First-principles data

Calculations on Na$_{4}$Ac$_{3}$NpS$_{8}$ in R$\bar{3}$m with r²SCAN+rVV10 yield an E$_{hull}$ of 14 meV per atom, a cohesive energy (E$_{coh}$) of 4.89 eV/atom, a density ρ of 5.03 g cm⁻³ and a heat of formation with spin-orbit effects included of -2.020 eV/atom.

Calculations on Tl$_{2}$CoI$_{4}$ in P2$_{1}$/m with r²SCAN+U+rVV10 yield an E$_{hull}$ of 0.0 meV per atom, a density ρ of 5.99 g cm⁻³ and a heat of formation with spin-orbit effects included of -0.475 eV/atom.

With r²SCAN+U, we obtain for β-NiUO$_{4}$ an E$_{hull}$ of 10 meV per atom and a density ρ of 8.24 g cm⁻³.

With r²SCAN, we obtain for ordered Rb$_{0.5}$K$_{0.5}$PbF$_{3}$ in Amm2 an E$_{hull}$ of 35 meV per atom, a cohesive energy (E$_{coh}$) of 3.93 eV/atom, a density ρ of 5.25 g cm⁻³ and a heat of formation with spin-orbit effects included of -2.607 eV/atom.

With r²SCAN, we obtain for Na$_{3}$SiS$_{3}$ in P2$_{1}$/c an E$_{hull}$ of 0.0 meV per atom, a cohesive energy (E$_{coh}$) of 3.63 eV/atom and a density ρ of 2.12 g cm⁻³.

Calculations on CaY2O2 in I4/mmm with r²SCAN+rVV10 yield an E$_{hull}$ of 85 meV per atom, a cohesive energy (E$_{coh}$) of 5.85 eV/atom and a density ρ of 3.19 g cm⁻³.

With r²SCAN+rVV10, we obtain for Cs$_{2}$NaAuBr$_{6}$ in I4/mmm an E$_{hull}$ of 50 meV per atom, a cohesive energy (E$_{coh}$) of 2.80 eV/atom, a density ρ of 4.71 g cm⁻³ and a heat of formation with spin-orbit effects included of -1.256 eV/atom.

With r²SCAN+rVV10, we obtain for Sn3Se2S2 in C2/m an E$_{hull}$ of 70 meV per atom, a cohesive energy (E$_{coh}$) of 3.56 eV/atom, a density ρ of 5.34 g cm⁻³ and a heat of formation with spin-orbit effects included of -0.419 eV/atom.

With r²SCAN, we obtain for Rb$_{3}$ErNb$_{2}$O$_{8}$ in P$\bar{3}$m1 (remark: 4f levels left out) an E$_{hull}$ of 0.0 meV per atom and a density ρ of 4.73 g cm⁻³.

Calculations on K$_{2}$LiSrBr$_{5}$ in Cmc2$_{1}$ with r²SCAN+rVV10 yield an E$_{hull}$ of 20 meV per atom, a cohesive energy (E$_{coh}$) of 3.49 eV/atom and a density ρ of 3.37 g cm⁻³.

Calculations on Na2SrOsCl8 in P2/m with r²SCAN+rVV10 yield an E$_{hull}$ of 84 meV per atom, a cohesive energy (E$_{coh}$) of 3.60 eV/atom, a density ρ of 3.21 g cm⁻³ and a heat of formation with spin-orbit effects included of -1.659 eV/atom.

Calculations on Li2HgGeF8 in C2/m with r²SCAN yield an E$_{hull}$ of 49 meV per atom, a cohesive energy (E$_{coh}$) of 3.79 eV/atom, a density ρ of 5.09 g cm⁻³ and a heat of formation with spin-orbit effects included of -2.577 eV/atom.

With r²SCAN+rVV10, we obtain for C$_{14}$H$_{14}$N$_{4}$O$_{4}$ in P$\bar{1}$ an E$_{hull}$ of 243 meV per atom, a cohesive energy (E$_{coh}$) of 4.98 eV/atom and a density ρ of 1.55 g cm⁻³.

Calculations on Na$_{3}$GdAt$_{6}$ in C2 with r²SCAN+rVV10 yield an E$_{hull}$ of 11 meV per atom, a density ρ of 6.10 g cm⁻³ and a heat of formation with spin-orbit effects included of -1.143 eV/atom.

With r²SCAN+U, we obtain for Na$_{2}$CaNpCl$_{8}$ in P2/m an E$_{hull}$ of 36 meV per atom and a density ρ of 2.95 g cm⁻³.

Calculations on FeTiF$_{6}$ in P$\bar{1}$ with r²SCAN+U yield an E$_{hull}$ of 0.0 meV per atom and a density ρ of 3.36 g cm⁻³.